Formula  Symmetry  System  Method  Remark  Result
CaLaPdCu  Amm2  -  r²SCAN  -  computed band-gap energy 0.00 eV
CaCoO2  P6_3mc, #186  -  r2SCAN+U  -  V/N 13.1 Å³/atom
Hf2NiPd  C2/m, #12  -  r²SCAN  -  computed band gap in the presence of spin-orbit coupling 0.00 eV
CaTi4O8  P-1, #2  -  r2SCAN+U  -  V/N 13.3 Å³/atom
C24H20CdN10O6  P-1, #2  -  r2SCAN+rVV10 shifted to the HSE06 gap  -  computed absorption onset energy minus bandgap 0.29 eV; direct absorption edge (α = 10 μm⁻¹) 3.19 eV; direct contribution to the absorption coefficient at 589 nm 0.00 per μm; ideal solar conversion efficiency of a 0.5 micron thick PV cell without phonon-assisted absorption 3.4 %
BaMgO2  P4/nmm  -  r²SCAN  -  computed band-gap energy 3.19 eV
Na2BaUF8  P1  -  r2SCAN+U  -  mean Bader basin volume V_Bader of Na 8.7 Å3; mean Bader basin volume V_Bader of Ba 23.5 Å3; mean Bader basin volume V_Bader of U 16.0 Å3; mean Bader basin volume V_Bader of F 16.5 Å3
Ca3ScIn12  P4/mmm  -  r²SCAN  -  occupation n_3d per Sc atom 2.0; occupied Sc 3d band centre relative to EF -1.64 eV; occupation n_5s per In atom 1.3; occupied In 5s band centre relative to EF -5.22 eV; occupation n_5p per In atom 2.1; occupied In 5p band centre relative to EF -2.92 eV
RbSc2F7  Cmmm, #65  (110) slab  r²SCAN  perhaps lowered by a distortion  E_surf 1.20 J/m^2
ScMgRhIr  F-43m, #216  -  r²SCAN  -  Fermi-level density of states g(EF) in the presence of SOC 0.40 per eV per atom; cohesive energy with SOC 5.13 eV/atom
chalcopyrite cadmium tin arsenide  -  under biaxial strain of +1.6% in the (110) plane  N12  -  lowest zone-centre optic mode frequency (negative when imaginary) 45.54 cm^-1
ScPt6Zn5  Cmmm, #65  -  r²SCAN  -  shortest Pt–Zn distance 2.65 Å; shortest Sc–Pt distance 2.73 Å